Task: estimate the r²SCAN result for Ga₂AuZr in P4/mmm, No. 123.
Answer: distance between the nearest gold and gallium atoms 2.89 Å and distance between the nearest zirconium and gallium atoms 2.89 Å

Task: estimate the r²SCAN result for NZP-type RbZr₂As₃O₁₂.
Answer: Fröhlich polaron constant α of conduction electrons 11.1, Fröhlich α (holes) 6.07 and averaged LO-phonon energy ELO 61 meV

Task: estimate the MACE-MPA-0 (machine-learned potential) result for LuCoBN in P4/nmm.
Answer: cell volume per atom 10.6 Å3/atom

Task: estimate the r2SCAN shifted to the HSE06 gap result for CuPO4 in P21/c.
Answer: long-wavelength refractive index 2.56, ε∞ 6.53, index of refraction at 589 nm 3.59, Δn(λ → ∞) 0.608, birefringence (λ = 589 nm) 1.320 and photon energy hν at the 1 per micron onset of direct absorption 1.83 eV

Q: What does HSE06 give for a (112̄0) slab of LaOH in R3̄m, No. 166 (6.0 Å film)?
A: The CBM depth below vacuum is 1.06 eV.

Q: What does r²SCAN give for La2Ag4Zn3In in P-4m2?
A: The plasma frequency ωp is 4.75 eV, the root-mean-square Fermi velocity is 5.18 ×10⁵ m/s, the electrical resistivity times electron MFP is 12.1 ×10⁻¹⁶ Ω m², the plasma frequency along the direction where it is lowest is 4.10 eV, the highest plasma frequency ωp in any direction is 5.04 eV and the ρ0λ along the best axis is 10.5 ×10⁻¹⁶ Ω m².

Q: What does r²SCAN give for SrPd in Cmcm?
A: The calculated energy band gap is 0.00 eV.

Task: estimate the DD-r2SCANH with spin-orbit coupling result for CuLi₇Te₂O₁₀ in P1̄, No. 2.
Answer: DD-r2SCANH minimum direct gap minus fundamental gap 0.11 eV

Q: What does PET-OMat-S (machine-learned potential) give for Cr₃W₂N₅ in P6̄m2, No. 187 (remark: without LO-TO splitting)?
A: The highest Γ-point phonon frequency is 592 cm⁻¹.

Task: estimate the r2SCAN+rVV10 result for Ti(SO4)2·2H2O in P21/c.
Answer: energy above the hull (EAH) 3 meV per atom, crystal binding energy relative to isolated atoms 4.52 eV per atom and ρ 2.61 g/cm³

Task: estimate the r²SCAN result for MgCo3Ga2 in P4/mmm.
Answer: paramagnetic Curie temperature θp -822 K

Task: estimate the r²SCAN result for Al₂AgCu₂Ca in Cmmm, No. 65.
Answer: 400–700 nm absorption cross section per volume of a sphere in water in the small-particle limit 24 μm²/μm³ and 700–1350 nm absorption cross section per volume of a sphere in water in the small-particle limit 4.8 μm²/μm³

Task: estimate the r2SCAN+U result for a (0 0 1) slab of MnCsF₄ in P4/n, No. 85 (a half layer of Cs termination above Cs, from the bulk band edges).
Answer: CBM depth below vacuum 2.88 eV

Task: estimate the r2SCAN with HSE06 band edges result for Al-site Ni in ordered AlAs₀.₅P₀.₅ in P4̄m2, No. 115 (in the growth that favours it most).
Answer: defect formation energy of the +3 charge state for EF at the valence band edge 2.47 eV, defect formation energy of the +2 charge state for EF at the valence band edge 1.91 eV, defect formation energy of the +1 charge state for EF at the valence band edge 1.63 eV, defect formation energy of the 0 charge state for EF at the valence band edge 1.88 eV, defect formation energy of the -1 charge state for EF at the valence band edge 2.82 eV and defect formation energy of the -2 charge state for EF at the valence band edge 4.98 eV

Task: estimate the HSE06 result for Cd-site In in Cd₂HgTe₃ in Cmc2₁, No. 36.
Answer: ε(+/0) − Ev 1.06 eV and Ec − ε(+/0) 0.00 eV

Q: What does r2SCAN with spin–orbit coupling give for TaLaO₄ in Pbca, No. 61?
A: The SOC-induced valence-band spin splitting is 0.00 meV, the coefficient α of the SOC-induced valence-band spin splitting is 0.00 eV Å, the SOC-induced conduction-band spin splitting is 0.00 meV and the linear spin-splitting coefficient of the conduction band is 0.00 eV Å.

Q: What does r2SCAN+rVV10 give for Sn₂La₅OSe in P4/mmm, No. 123?
A: The cell volume per atom is 29.8 Å3/atom.

Task: estimate the r2SCAN+U result for CoSb2O6 in P-31m.
Answer: magnetic moment per atom 0.00 μB per atom

Q: What does r²SCAN give for Sr8CuAu2 in C2/m?
A: The Bader partial charge averaged over Sr sites is 0.95 e, the Bader partial charge averaged over Cu sites is -2.52 e and the Bader partial charge averaged over Au sites is -2.54 e.

Task: estimate the r²SCAN result for Ru₅MoY₂B₂ in P4/mbm, No. 127.
Answer: cell volume per atom 14.2 Å3/atom

Q: What does r²SCAN give for GaZnIrNi in F4̄3m, No. 216?
A: The PDOS(EF) of nickel 3d orbitals per eV per atom of Ni is 0.75, the PDOS(EF) of iridium 5d orbitals per eV per atom of Ir is 0.50, the PDOS(EF) of zinc 3d orbitals per eV per atom of Zn is 0.012, the PDOS(EF) of gallium 4s orbitals per eV per atom of Ga is 0.034 and the PDOS(EF) of gallium 4p orbitals per eV per atom of Ga is 0.25.

Task: estimate the r²SCAN result for Al₃Cr in I4/mmm, No. 139.
Answer: Bader partial charge averaged over Cr sites -0.24 e and Bader partial charge averaged over Al sites 0.08 e

Q: What does r2SCAN with spin–orbit coupling give for MnCa₅O₆ in C2/m, No. 12?
A: The anisotropy constant K is 0.0095 MJ/m³ and the anisotropy energy E_ani is 0.0094 meV per magnetic atom.

Task: estimate the r²SCAN result for AgNiSc₂ in Fm3̄m, No. 225.
Answer: L* value 71, a* value -6, yellowness (b*) 4 and chroma (C*ab) 7